According to HSE06 + spin-orbit coupling, holes in orthorhombic SrSF [Cmce, orthorhombic] has a highest power factor normalised by the relaxation time at 300 K of 8.9 ×10¹⁰ W/(m K² s), a highest power factor normalised by the relaxation time at 600 K of 17 ×10¹⁰ W/(m K² s) and a highest power factor normalised by the relaxation time at 900 K of 25 ×10¹⁰ W/(m K² s).